With r2SCAN shifted to the HSE06 gap, we obtain for Mg2GaCrN4 (Pmn21) a calculated excess of the optical onset over the energy gap of 0.22 eV, an energy at which direct absorption first reaches 10 per micrometre of 2.24 eV, a direct absorption coefficient at 589 nm of 0.00 per μm and a maximum theoretical PV efficiency for a 0.5-micrometer-thick absorber (direct absorption only) of 14.4 %.
With r2SCAN shifted to the HSE06 gap + spin-orbit coupling, we obtain for rhombohedral Pb2TeS (R-3m, no. 166) a calculated excess of the optical onset over the energy gap of 0.03 eV, an energy at which direct absorption first reaches 10 per micrometre of 1.20 eV, a direct absorption coefficient at 589 nm of 61 per μm and a maximum theoretical PV efficiency for a 0.5-micrometer-thick absorber (direct absorption only) of 3.8 %.